Computed values

formula	symmetry	functional	result
orthorhombic lanthanum indium oxide	-	HSE06	volume of the unit cell (20 atoms) 279.8 Å³
V4NbGe4	I4/m, No. 87	HSE06	volume of the unit cell (18 atoms) 271.5 Å³